Computed values

Formula  Symmetry  Theory  Cell volume [Å³]  Number of formula units Z
Be5Zr  P6/mmm  PET-OMAD-S (machine-learned potential)  61.47  1